Hf-Ti-Rh-Ir compound HfTiRhIr (space group F-43m), recoil-free γ-ray resonance absorption by iridium-193
functional: r²SCAN
iridium isomer shift referenced to metallic iridium: 1.91 mm/s
Ir Mössbauer ΔE_Q: 0.00 mm/s

Ti2IrPt (space group P4/mmm), 193Ir Mössbauer spectrum
functional: r²SCAN
iridium isomer shift referenced to metallic iridium: 1.43 mm/s

HfZrTiIr (space group Imm2), 193Ir Mössbauer spectrum
functional: r²SCAN
iridium isomer shift referenced to metallic iridium: 1.67 mm/s

Zr-Ru-Ir compound Zr₅Ru₄Ir (space group P4/mmm), recoil-free γ-ray resonance absorption by iridium-193
functional: r²SCAN
iridium isomer shift referenced to metallic iridium: 1.65 mm/s

Mg-Zr-Ir compound Mg₃ZrIr₄ (space group P4/mmm), recoil-free γ-ray resonance absorption by iridium-193
functional: r²SCAN
iridium isomer shift referenced to metallic iridium: 0.18 mm/s

Ca-La-Mg-Ir compound CaLa₂MgIr (space group P4/mmm), recoil-free γ-ray resonance absorption by iridium-193
functional: r²SCAN
iridium isomer shift referenced to metallic iridium: 3.27 mm/s

C₁₈H₁₅F₄IrNO (space group P-1), recoil-free γ-ray resonance absorption by iridium-193
functional: r²SCAN+rVV10
iridium isomer shift referenced to metallic iridium: -0.26 mm/s

ullmannite-type IrSbSe, recoil-free γ-ray resonance absorption by iridium-193
functional: r²SCAN
iridium isomer shift referenced to metallic iridium: -0.67 mm/s

Zr-Ir-Bi compound Zr₆IrBi₂ (space group P-62m), recoil-free γ-ray resonance absorption by iridium-193
functional: r²SCAN
iridium isomer shift referenced to metallic iridium: 2.60 mm/s

Ti-Ir-Pd-Al compound Ti₂IrPdAl₂ (space group P-6m2), recoil-free γ-ray resonance absorption by iridium-193
functional: r²SCAN
iridium isomer shift referenced to metallic iridium: 1.00 mm/s

Sc-Ir-Au compound Sc₅IrAu₂ (space group Pbam), recoil-free γ-ray resonance absorption by iridium-193
functional: r²SCAN
iridium isomer shift referenced to metallic iridium: 2.74 mm/s

Hf-Zr-Ir-In compound HfZr₂Ir₂In₃ (space group Amm2), recoil-free γ-ray resonance absorption by iridium-193
functional: r²SCAN
iridium isomer shift referenced to metallic iridium: 1.59 mm/s